According to r²SCAN, Rh8Sn (space group I4/mmm, tetragonal) has a density of states at the Fermi level of 1.29 per eV per atom.

At the r²SCAN level, Sr2Cu2CoO2S2 (space group I4/mmm, tetragonal) (remark: without LO-TO splitting) shows a highest optical phonon frequency at Γ of 561 1/cm.